First-principles data

r²SCAN+U predicts that the silver copper chromium oxide AgCu3Cr4O12 (Im-3) has an electrons per atom (filled shells, O 2p) of 4.9 and a band centre from the Fermi level (filled shells, O 2p) of -3.92 eV. r²SCAN+U gives AgNiO4 (P-1) an electrons per atom (filled shells, Ag 4d) of 9.6, a band centre from the Fermi level (filled shells, Ag 4d) of -3.35 eV, an electrons per atom (filled shells, Ni 3d) of 8.2, a band centre from the Fermi level (filled shells, Ni 3d) of -3.94 eV, an electrons per atom (filled shells, O 2p) of 4.5 and a band centre from the Fermi level (filled shells, O 2p) of -5.03 eV. r²SCAN+rVV10 gives the sodium bismuth indium iodide Na2BiInI6 (R3) an electrons per atom (filled shells, Bi 6s) of 2.0, a band centre from the valence band top (filled shells, Bi 6s) of -11.16 eV, an electrons per atom (filled shells, Bi 6p) of 2.3, an electrons per atom (filled shells, In 5s) of 1.9, a band centre from the valence band top (filled shells, In 5s) of -3.00 eV and an electrons per atom (filled shells, In 5p) of 1.0. r2SCAN meta-GGA gives Ti10AuSn6 intermetallic (P-31m) an electrons per atom (filled shells, Ti 3d) of 3.0, a band centre from the Fermi level (filled shells, Ti 3d) of -1.41 eV, an electrons per atom (filled shells, Au 5d) of 9.5, a band centre from the Fermi level (filled shells, Au 5d) of -5.40 eV, an electrons per atom (filled shells, Sn 5s) of 1.4 and a band centre from the Fermi level (filled shells, Sn 5s) of -7.99 eV.